At the r²SCAN level, rhombohedral PaPuP2 in No. 166 shows a net magnetic moment μ of 1.23 μ_B/atom.
At the r2SCAN+U level, Tutton salt Tl2Mn(SeO4)2·6H2O shows a single-crystal elastic constant C44 of 7.9 GPa, a single-crystal elastic constant C55 of 10.6 GPa, a single-crystal elastic constant C66 of 5.3 GPa, a single-crystal elastic constant C15 of -6.6 GPa, a single-crystal elastic constant C25 of -0.7 GPa and a single-crystal elastic constant C35 of -2.5 GPa.
According to HSE06, orthorhombic LiInZrS4 in No. 74 has a theoretical Eg (direct) of 2.14 eV and a theoretical fundamental gap including spin–orbit effects of 2.07 eV.
According to r²SCAN, Nb2Fe3Ir in P63/mmc has a theoretical fundamental gap including spin–orbit effects of 0.00 eV.
According to r²SCAN, Cu3Nb2O8 in P-1 has a valence-band hole effective mass at an angle of 28° to the reciprocal axis a* of 3.4 mₑ, a hole effective mass at 42° from the b axis of 7.9 mₑ and a hole effective mass at 49° from the normal to the ab plane of 44 mₑ.
According to HSE06, tetragonal Pt4Ag3Sn in No. 139 (remark: doubtful: the k-mesh, or the interpolation on it, may be too coarse) has an electronic DOS in a window of about ±0.2 eV centered on the Fermi energy of 0.308 states/eV per atom.
At the r²SCAN level, K2MnRh2S6 in C2/m shows a maximum sphere-projected spin moment of 3.09 μB.
At the MACE-MPA-0+D3(BJ) (machine-learned potential) level, Cs4KCuO2Te in P4/mmm shows a bulk modulus of 23 GPa.
At the r²SCAN level, hexagonal Tb3WO6(BO3) in No. 173 (at 300 K) shows a lattice thermal conductivity (κl) along [100] of 2.6 W/mK, a κph ∥ b of 2.6 W/mK and a lattice thermal conductivity κl in the c direction of 3.6 W/mK.
At the HSE06 level, β-Sn in No. 141 (-1.2% uniaxial strain along [100]) shows a lowest optical phonon frequency at Γ (imaginary shown as negative) of 47.86 cm^-1.
At the r2SCAN with HSE06 band edges level, Li on Ca's site in CaSi(BO3)2 in R-3 (remark: further charges may be stable) shows a number of unpaired spins in charge state 0 of 1 and a number of unpaired spins in charge state -1 of 0.00.
At the r²SCAN level, monoclinic RbSbO2 in No. 15 (at 300 K) shows a size of cubic forces relative to harmonic forces in per cent for classical thermal motion of 18, a percentage contribution of four-phonon processes to the scattering of heat-carrying phonons of 19 and a percent of lattice heat conduction due to interband phonon tunneling of 9.
According to r²SCAN, a neutral Al-site vacancy (V_Al) in AlAs (Al-rich) has an E_f (unrelaxed) of 4.70 eV and a ΔM_tot of 3 μB.
At the r²SCAN level, a tetragonal Rh2TiAl(001) slab in No. 139 (terminated by half a plane of TiAl over 2 Rh) shows an electron work function of 3.58 eV.
At the r²SCAN level, an orthorhombic Sc2Fe3Co(011) slab in No. 63 shows an electron work function of 3.30 eV.
At the HSE06 level, the C–Ti complex (C_O–Ti_Ga) in beta-Ga2O3 in No. 12 (remark: C_O–Ti_Ga(+6) has rearranged away from the named sites; C_O–Ti_Ga(+6) may not be converged; the host may rearrange around C_O–Ti_Ga(+6)) shows a μ_spin(q = +6) of 1 μB.
According to HSE06, LiGdMnO3 in Cmcm has a theoretical bandgap energy of 1.04 eV.
According to HISS, a rhombohedral KHS(11-20) slab in No. 160 (9.8 Å film) has a surface ionization potential (IP) of 5.93 eV.
At the r²SCAN level, Ca2Ni6As5 in I4/mmm shows a real dielectric function ε1(633 nm) of -1.0 and an imaginary part of the dielectric constant at a wavelength of 633 nm of 12.
At the r²SCAN level, ScTiAl2 in P4/mmm shows a spin polarisation at the Fermi level of 28 %.
At the r²SCAN level, tetragonal ScZr3In4 in No. 123 shows an imaginary part of the interband dielectric function at 0.5 eV of 35, an imaginary part of the interband dielectric function at 0.75 eV of 24, an imaginary part of the interband dielectric function at 1 eV of 16, an imaginary part of the interband dielectric function at 1.25 eV of 17, an imaginary part of the interband dielectric function at 1.5 eV of 19 and an imaginary part of the interband dielectric function at 2 eV of 16.
According to r2SCAN+rVV10, Zr(0001) (P6_3/mmc)/Ge2Sb2Te5(0001) (P-3m1) (remark: this method failed a lab check: work of separation) has a work of separation W_sep of 1.99 J/m².
According to r2SCAN+rVV10, NbPd3(001) (I4/mmm)/ZnSb(100) (Pbca) has a smallest cross-interface atomic separation of 2.60 angstrom and a dipole potential step across the interface of 0.124 eV.
At the r2SCAN+U level, monoclinic Bi7Fe3Ti3O21 in No. 8 shows a distance between the nearest titanium and oxygen atoms of 1.75 angstrom, a distance between the nearest iron and oxygen atoms of 1.91 angstrom and a distance between the nearest bismuth and oxygen atoms of 2.15 angstrom.
At the r²SCAN level, orthorhombic Sc4GaAs5 in No. 44 (on the lattice of In4GaAs5) shows a theoretical minimum direct energy gap of 1.761 eV.
At the r²SCAN level, tetragonal Y8Sn5P in No. 82 shows a single-crystal elastic constant C11 of 129 GPa, a single-crystal elastic constant C12 of 43.9 GPa, a single-crystal elastic constant C13 of 29.7 GPa, a single-crystal elastic constant C33 of 119 GPa, a single-crystal elastic constant C44 of 25.7 GPa and a single-crystal elastic constant C66 of 33.5 GPa.
According to r²SCAN, ScCr2S4 in Imma has a worst-axis resistivity scaling figure of merit ρ0 × λ of 97.8 ×10⁻¹⁶ Ω m² and a transport spin polarization Pt of 100 %.
According to r²SCAN, tetragonal Ba2NiPt4Ge3 in No. 115 has an electric field gradient Vzz at Ba of 1.73 ×10²¹ V/m², a Ba-site field-gradient asymmetry parameter of 0.16, a modulus of the barium nuclear quadrupole coupling e²Qq/h of 9.85 MHz, a highest zero-field quadrupole resonance frequency of the Ba nuclei of 4.95 MHz and an electric field gradient Vzz at Ni of -1.16 ×10²¹ V/m².
At the r2SCAN+U level, orthorhombic MnAl2WO8 in No. 65 shows an elastic shear modulus of 135 GPa, a Young's modulus (Y) of 337 GPa, a Poisson's ratio σ of 0.25, a mass density of 6.05 g/cc, an incompressibility K of 218 GPa and a universal elastic anisotropy (AU) of 1.5.
At the r2SCAN+U level, gamma-CoV2O6 shows a ΘCW of 16 K.
At the r²SCAN level, Sc4NiAu3 in P4/mmm shows a theoretical fundamental gap including spin–orbit effects of 0.00 eV.
According to r²SCAN, trigonal YMgCuP2 in No. 156 (at 300 K) has a frequency ω at which the normalized cumulative κL of 100 nm grains reaches 50% of 90 cm^-1 and a frequency ω at which the normalized cumulative κL of 100 nm grains reaches 90% of 210 cm^-1.